Calculated properties

crystal	space group	system	theory	remark	result	expt.
ScVTe2O8	P21/c	-	r2SCAN+rVV10	-	m_e* at 2° from a 1.4 mₑ; electron mass parallel to the b-axis 3.1 mₑ; effective mass of electrons at an angle of 2° to the normal of the ab plane 13 mₑ	-
Co₃Si	P6₃/mmc, No. 194	(0001) facet	DFT-r2SCAN	-	specific surface energy 1.72 J/m2	-
Ca₃In₂Ga₂	C2/m, No. 12	-	DFT-r2SCAN	-	PDOS(E_F) of calcium 3d orbitals per eV per atom of Ca 0.28; PDOS(E_F) of indium 5s orbitals per eV per atom of In 0.031; PDOS(E_F) of indium 5p orbitals per eV per atom of In 0.44; PDOS(E_F) of gallium 4s orbitals per eV per atom of Ga 0.010; PDOS(E_F) of gallium 4p orbitals per eV per atom of Ga 0.25	-
La₇BiSb₂N₂	I4/mmm, No. 139	-	r2SCAN+rVV10	-	La–N nearest-neighbor distance 2.44 Å; La–Sb nearest-neighbor distance 3.35 Å; La–Bi nearest-neighbor distance 3.50 Å	-
MoRh₆Zn	P4/mmm, No. 123	-	DFT-r2SCAN	-	mean atomic volume 13.9 A^3/atom	-
CaLaSe2	I41/amd	-	DFT-r2SCAN	-	near-Fermi-level density of states (DOS, window half-width ≈ 0.4 eV) 0.387 states/eV per atom	-
CuAlSe₂	P4₂/m, No. 84	-	r2SCAN+rVV10	-	Cu–Se nearest-neighbor distance 2.26 Å; Al–Se nearest-neighbor distance 2.42 Å	-
Ce₃LuTe₂SeS	Pm, No. 6	-	DFT-PBEsol	-	E_f -1.58 eV/atom	-
BaGa2O3S	Imm2	at 300 K	DFT-r2SCAN	-	wavenumber below which modes carry 50% of the heat in a polycrystal with 100 nm grains 51 cm⁻¹; wavenumber below which modes carry 90% of the heat in a polycrystal with 100 nm grains 258 cm⁻¹	-
YZrCd₂	P4/mmm, No. 123	-	DFT-r2SCAN	-	mean atomic volume 23.6 A^3/atom	-
Y₃PO₃	C2/m, No. 12	-	r2SCAN+SOC	-	number density of carriers of each sign without doping at 900 K 1.4e+16 cm^-3	-
RbKHgBr4	P21/m	-	r2SCAN+SOC	-	spin splitting ΔE_VB 0.00 meV; α (VB spin splitting) 0.00 eV Å; conduction-band spin splitting 0.00 meV; coefficient α of the linear-in-k spin splitting in the conduction band 0.00 eV Å	-
CrP₂	P6₃/mmc, No. 194	-	r2SCAN0	-	mean atomic volume 13.8 A^3/atom	-
Ba₂Au₄Zn₃Bi	P4̄m2, No. 115	-	DFT-r2SCAN	-	density of states at the Fermi level 0.46 per eV per atom	-
wurtzite-stannite Cu₂MgSiS₄	-	evaluated at temperature T = 600 K	DFT-r2SCAN	-	κ_lat 2.3 W m-1 K-1; isotopically pure lattice thermal conductivity 2.3 W m-1 K-1; phonon thermal conductivity κ_ph in grains of size 100 nm 1.4 W m-1 K-1; lattice thermal diffusivity α_L 1.1 mm²/s; volumetric specific heat at constant volume 2.14 MJ/(m³ K); anharmonic phonon linewidth as a percentage of phonon frequency (weighted by heat capacity) 6.1	-
A15 Mo3Si	Pm-3n	at 600 K	DFT-r2SCAN	metallic, and in good metals electrons carry most of the heat; by r2SCAN, their part is 56 W/(m K) at 300 K; the lattice part leaves out scattering by electrons, so may be too high	κ_lat 21 W m-1 K-1; isotopically pure lattice thermal conductivity 25 W m-1 K-1; phonon thermal conductivity κ_ph in grains of size 100 nm 14 W m-1 K-1; lattice thermal diffusivity α_L 7.6 mm²/s; volumetric specific heat at constant volume 2.76 MJ/(m³ K); anharmonic phonon linewidth as a percentage of phonon frequency (weighted by heat capacity) 0.66	-
NiScF6	R-3	-	r2SCAN+U	-	E_f -3.03 eV/atom	-
Bi₃ScO₇	C222₁, No. 20	-	HSE06+SOC	-	intrinsic a-axis thermopower at 300 K -276 μV/K; intrinsic a-axis thermopower at 600 K -184 μV/K; intrinsic a-axis thermopower at 900 K -129 μV/K; intrinsic S_bb(300 K) 24 μV/K; intrinsic S_bb(600 K) 56 μV/K; intrinsic S_bb(900 K) 53 μV/K	-
BaSrBiInO6	P42/nnm	-	DFT-r2SCAN	-	Bi–O nearest-neighbor distance 2.10 Å; In–O nearest-neighbor distance 2.15 Å; Sr–O nearest-neighbor distance 2.53 Å; Ba–O nearest-neighbor distance 2.76 Å	-
MnAgAu₂	Fm3̄m, No. 225	-	DFT-r2SCAN	-	interband contribution to ε_2 at 0.5 eV 95; interband contribution to ε_2 at 0.75 eV 87; interband contribution to ε_2 at 1 eV 45; interband contribution to ε_2 at 1.25 eV 19; interband contribution to ε_2 at 1.5 eV 14; interband contribution to ε_2 at 2 eV 14	-
BaAl2S4	I422	-	TASK	doubtful	electron effective mass m* 0.69 mₑ	-
Sc₃NiRh₂	P4/mmm, No. 123	-	DFT-r2SCAN	-	wavelength of the dip in R(λ) 500 nm; reflectivity at the dip 30 %	-
monoclinic ZrO2	P21/c	Ti on Zr's site next to a vacancy of O	DFT-HSE06	shallow levels aren't counted	maximum stable charge 3 e; lowest stable charge state q_min -1 e	-
Nb₃CS₃	P2₁/m, No. 11	-	DFT-r2SCAN	-	ratio of absorption cross-section to particle volume for a small sphere suspended in water at wavelengths of 400 to 700 nm 17 μm²/μm³; ratio of absorption cross-section to particle volume for a small sphere suspended in water at wavelengths of 700 to 1350 nm 4.3 μm²/μm³	-
GdOAt	P4/nmm, No. 129	-	r2SCAN+rVV10	-	mean atomic spin moment of gadolinium including its induced spin density 7 μ_B	-
non-crystalline Ge₄₇Te₁₉S₁₈Se₁₆	-	-	r2SCAN+rVV10	a learned potential made the glass	ρ 4.600 g/cm3; Young's modulus of elasticity 27.840 GPa; average coordination number Z 2.947; average bond length 2.502 Å; formation energy relative to the pure elements -0.083 eV/atom	-
PdIn	P6₃/mmc, No. 194	with the lattice vectors of AuIn	WC	-	near-Fermi-level density of states (DOS, window half-width ≈ 0.2 eV) 0.373 states/eV per atom; average v_F 8.499 10⁵ m/s	-
BaHf₂O₅	C2/m, No. 12	-	DFT-r2SCAN	-	electronic dielectric constant 3.96; ionic part of the relative permittivity 22.7; refr. index 1.99; birefringence Δn 0.025; optical reflectivity at photon energies below E_g 0.110; clamped-ion polarisability 14.1 Å³ per formula unit	-
YSc₂Au	Immm, No. 71	-	DFT-r2SCAN	-	CIELAB lightness 78; CIE 1976 a* coordinate -4; CIE b* 6; CIELAB chroma C* 7	-
A-type La₂O₃	-	-	r2SCAN+D3(BJ)	-	lowest zone-centre optic mode frequency (negative when imaginary) 104.1 cm⁻¹; average electronic part of the relative permittivity 4.465; orientationally averaged refractive index in the long-wavelength limit 2.113; optical anisotropy Δn (n_e − n_o) -0.026	electronic permittivity 4 (refractive index squared), refractive index 1.89 (at 2000 nm)
MgSc₂SnO₆	R3, No. 146	-	DFT-HSE06	-	calculated band gap 5.58 eV	-
YMnFeO₅	Pbam, No. 55	-	DFT-r2SCAN	-	paramagnetic Curie–Weiss temperature -213 K	-